{"formula": "LaY2ScIn4", "sg": "R-3m", "xc": "DFT-r2SCAN", "interband imaginary permittivity ε″ at 0.5 eV": 21, "interband imaginary permittivity ε″ at 0.75 eV": 33, "interband imaginary permittivity ε″ at 1 eV": 40, "interband imaginary permittivity ε″ at 1.25 eV": 37, "interband imaginary permittivity ε″ at 1.5 eV": 35, "interband imaginary permittivity ε″ at 2 eV": 22}
{"formula": "WAlO4", "sg": "P21/c, monoclinic", "xc": "r2SCAN+U", "largest magnetic moment from the spin density integrated over an atomic sphere [Bohr magnetons]": 0.47, "energy by which the best altermagnetic configuration is favored over the best non-altermagnetic one [meV per magnetic atom]": -2.1}
{"formula": "ScLuSbAs", "sg": "R3m, rhombohedral", "xc": "r2SCAN+rVV10", "formation energy per atom [eV/atom]": -1.39}
{"formula": "ZrCu2Ba2Se5", "sg": "C2/m, monoclinic", "xc": "r2SCAN+rVV10", "energy separation between the two highest valence bands [eV]": 0.03}
{"formula": "BaNi2Si2", "sg": "Cmcm", "xc": "DFT-r2SCAN", "abs(CQ) for Ni [MHz]": 10.5, "highest NQR transition frequency for Ni [MHz]": 5.27, "EFG tensor eigenvalue Vzz for Si [×10²¹ V/m²]": 3.46, "asymmetry parameter of the electric field gradient at Si": 0.59}
{"formula": "ZrHfBa3O7", "sg": "Cmcm, orthorhombic", "xc": "vdW-DF-cx", "remark": "doubtful: it includes the strain energy of another functional's geometry", "formation energy per atom [eV/atom]": -3.63}
{"formula": "Rb2P3", "sg": "Fmmm", "xc": "r2SCAN and r2SCAN+rVV10", "electronic dielectric constant": 4.43, "ionic dielectric constant ε_ion": 2.52, "n": 2.10, "birefringence δ": 0.308, "reflectivity below the band gap": 0.127, "clamped-ion polarisability [Å³ per formula unit]": 19.8}
{"formula": "FeLaSi2", "sg": "Cmcm, orthorhombic", "xc": "DFT-r2SCAN", "square root of the a-axis mean-square displacement of Si at 298 K [Å]": 0.084, "root mean square displacement (RMSD) of Si along the crystallographic b axis at 298 K [Å]": 0.084, "r.m.s. amplitude of thermal vibration of Si along the c-axis at T = 298 K [Å]": 0.073}